Q: What does r2SCAN+rVV10 give for SrLa4Y3Se8 (space group R-3m)?
A: The plasma frequency is 4.31 eV, the rms Fermi velocity is 6.01 ×10⁵ m/s, the resistivity times mean free path is 17.2 ×10⁻¹⁶ Ω m², the lowest plasma frequency is 4.28 eV, the highest plasma frequency is 4.36 eV and the resistivity times mean free path along best axis is 16.8 ×10⁻¹⁶ Ω m².

Task: estimate the r2SCAN result for RhAuGa4 (space group Imma).
Answer: plasma frequency 6.22 eV, rms Fermi velocity 8.58 ×10⁵ m/s, resistivity times mean free path 11.4 ×10⁻¹⁶ Ω m², lowest plasma frequency 5.81 eV, highest plasma frequency 6.47 eV and resistivity times mean free path along best axis 10.5 ×10⁻¹⁶ Ω m²

Q: What does r2SCAN give for HoAu3 (space group Pmmn)?
A: The plasma frequency is 4.84 eV, the rms Fermi velocity is 7.36 ×10⁵ m/s, the resistivity times mean free path is 16.7 ×10⁻¹⁶ Ω m², the lowest plasma frequency is 4.41 eV, the highest plasma frequency is 5.15 eV and the resistivity times mean free path along best axis is 14.4 ×10⁻¹⁶ Ω m².

Task: estimate the r2SCAN result for Sc2Zn16Al (space group R3m).
Answer: plasma frequency 4.14 eV, rms Fermi velocity 6.92 ×10⁵ m/s, resistivity times mean free path 21.0 ×10⁻¹⁶ Ω m², lowest plasma frequency 3.98 eV, highest plasma frequency 4.44 eV and resistivity times mean free path along best axis 18.8 ×10⁻¹⁶ Ω m²

Q: What does r2SCAN give for LaNi6Zn6 (space group Immm)?
A: The plasma frequency is 3.53 eV, the rms Fermi velocity is 3.68 ×10⁵ m/s, the resistivity times mean free path is 15.8 ×10⁻¹⁶ Ω m², the lowest plasma frequency is 2.55 eV, the highest plasma frequency is 4.66 eV and the resistivity times mean free path along best axis is 9.90 ×10⁻¹⁶ Ω m².

Q: What does r2SCAN give for SrPd2Al2 (space group I4/mmm)?
A: The plasma frequency is 5.76 eV, the rms Fermi velocity is 7.58 ×10⁵ m/s, the resistivity times mean free path is 11.8 ×10⁻¹⁶ Ω m², the lowest plasma frequency is 3.72 eV, the highest plasma frequency is 6.55 eV and the resistivity times mean free path along best axis is 9.09 ×10⁻¹⁶ Ω m².

Q: What does r2SCAN give for Mg2Cu3In (space group P63/mmc)?
A: The plasma frequency is 5.32 eV, the rms Fermi velocity is 8.58 ×10⁵ m/s, the resistivity times mean free path is 15.8 ×10⁻¹⁶ Ω m², the lowest plasma frequency is 5.02 eV, the highest plasma frequency is 5.88 eV and the resistivity times mean free path along best axis is 12.6 ×10⁻¹⁶ Ω m².

Task: estimate the r2SCAN result for LaY3B24 (space group P4/mmm).
Answer: plasma frequency 5.43 eV, rms Fermi velocity 9.87 ×10⁵ m/s, resistivity times mean free path 16.8 ×10⁻¹⁶ Ω m², lowest plasma frequency 5.09 eV, highest plasma frequency 5.60 eV and resistivity times mean free path along best axis 15.9 ×10⁻¹⁶ Ω m²